Calculated properties

r2SCAN meta-GGA predicts that La3MgIr2 [Ibam] has a mean Bader basin volume V$_{Bader}$ of La of 25.0 Å3, a mean Bader basin volume V$_{Bader}$ of Mg of 14.7 Å3 and a mean Bader basin volume V$_{Bader}$ of Ir of 39.8 Å3.

r2SCAN meta-GGA predicts that Co2NiRh [I4/mmm] has a mean Bader basin volume V$_{Bader}$ of Co of 10.5 Å3, a mean Bader basin volume V$_{Bader}$ of Ni of 10.9 Å3 and a mean Bader basin volume V$_{Bader}$ of Rh of 15.0 Å3.

r2SCAN meta-GGA gives Ca1 Mg3 [Fm$\bar{3}$m, No. 225] a mean Bader basin volume V$_{Bader}$ of Ca of 16.9 Å3 and a mean Bader basin volume V$_{Bader}$ of Mg of 29.0 Å3.

r2SCAN meta-GGA predicts that N1 O3 Sr2 Tc1 [Cmcm, No. 63] has a mean Bader basin volume V$_{Bader}$ of Sr of 16.3 Å3, a mean Bader basin volume V$_{Bader}$ of Tc of 9.9 Å3, a mean Bader basin volume V$_{Bader}$ of O of 14.3 Å3 and a mean Bader basin volume V$_{Bader}$ of N of 11.4 Å3.

r2SCAN meta-GGA predicts that Mg2 N1 O1 Sc6 [Fm$\bar{3}$m, No. 225] has a mean Bader basin volume V$_{Bader}$ of Sc of 18.9 Å3, a mean Bader basin volume V$_{Bader}$ of Mg of 19.7 Å3, a mean Bader basin volume V$_{Bader}$ of O of 13.3 Å3 and a mean Bader basin volume V$_{Bader}$ of N of 15.6 Å3.

r²SCAN+rVV10 gives Ba4Sn2Bi5 [P2/m] a mean Bader basin volume V$_{Bader}$ of Ba of 30.4 Å3, a mean Bader basin volume V$_{Bader}$ of Sn of 37.4 Å3 and a mean Bader basin volume V$_{Bader}$ of Bi of 43.3 Å3.

r2SCAN meta-GGA predicts that Ce1 K2 O4 Sr1 [P2/m, No. 10] has a mean Bader basin volume V$_{Bader}$ of K of 19.8 Å3, a mean Bader basin volume V$_{Bader}$ of Sr of 17.0 Å3, a mean Bader basin volume V$_{Bader}$ of Ce of 16.5 Å3 and a mean Bader basin volume V$_{Bader}$ of O of 17.0 Å3.

r2SCAN meta-GGA gives B14 Be1 Ca1 [Imma, No. 74] a mean Bader basin volume V$_{Bader}$ of Ca of 11.2 Å3, a mean Bader basin volume V$_{Bader}$ of Be of 1.8 Å3 and a mean Bader basin volume V$_{Bader}$ of B of 7.8 Å3.

r2SCAN meta-GGA gives Sr4MgIn2 [R-3m] a mean Bader basin volume V$_{Bader}$ of Sr of 25.6 Å3, a mean Bader basin volume V$_{Bader}$ of Mg of 32.4 Å3 and a mean Bader basin volume V$_{Bader}$ of In of 66.3 Å3.

r²SCAN+rVV10 predicts that CaMgPBr [R-3m] has a mean Bader basin volume V$_{Bader}$ of Ca of 13.8 Å3, a mean Bader basin volume V$_{Bader}$ of Mg of 6.4 Å3, a mean Bader basin volume V$_{Bader}$ of P of 40.1 Å3 and a mean Bader basin volume V$_{Bader}$ of Br of 40.7 Å3.

r²SCAN+rVV10 predicts that TlMo3Te3 [P63/m] has a mean Bader basin volume V$_{Bader}$ of Tl of 29.7 Å3, a mean Bader basin volume V$_{Bader}$ of Mo of 15.3 Å3 and a mean Bader basin volume V$_{Bader}$ of Te of 35.0 Å3.

r2SCAN meta-GGA gives MgGeP [R-3m] a mean Bader basin volume V$_{Bader}$ of Mg of 6.7 Å3, a mean Bader basin volume V$_{Bader}$ of Ge of 23.0 Å3 and a mean Bader basin volume V$_{Bader}$ of P of 37.9 Å3.

r²SCAN+U predicts that Fr3 Ni2 O4 [P2$_{1}$/m, No. 11] has a mean Bader basin volume V$_{Bader}$ of Fr of 35.3 Å3, a mean Bader basin volume V$_{Bader}$ of Ni of 12.4 Å3 and a mean Bader basin volume V$_{Bader}$ of O of 14.4 Å3.

r2SCAN meta-GGA gives Ag1 Au3 Mg6 [P2$_{1}$/m, No. 11] a mean Bader basin volume V$_{Bader}$ of Mg of 6.6 Å3, a mean Bader basin volume V$_{Bader}$ of Ag of 35.1 Å3 and a mean Bader basin volume V$_{Bader}$ of Au of 36.1 Å3.

r²SCAN+rVV10 predicts that Rb3AuBi2 [C2/c] has a mean Bader basin volume V$_{Bader}$ of Rb of 30.5 Å3, a mean Bader basin volume V$_{Bader}$ of Au of 38.2 Å3 and a mean Bader basin volume V$_{Bader}$ of Bi of 52.6 Å3.

r2SCAN meta-GGA gives Mn7ZnN2 [P4/mmm] a mean Bader basin volume V$_{Bader}$ of Mn of 12.2 Å3, a mean Bader basin volume V$_{Bader}$ of Zn of 17.3 Å3 and a mean Bader basin volume V$_{Bader}$ of N of 9.4 Å3.